DFT results

Q: What does DFT (r2SCAN) give for Cs2Gd4Cu4S9 [C2/m]?
A: The magnetic moment per formula unit is 0.00 μB.